Computed values

Calculations on Y2Zr8O19 [P-4m2] with r2SCAN meta-GGA yield a largest electrons' part of the Pockels coefficient of 0.21 pm/V.

Calculations on Ca10O(PO4)6 [P-6] with r2SCAN meta-GGA yield a largest electrons' part of the Pockels coefficient of 0.54 pm/V.

Calculations on SrMg2Ti2O7 [Imm2] with r2SCAN meta-GGA yield a largest electrons' part of the Pockels coefficient of 2.30 pm/V.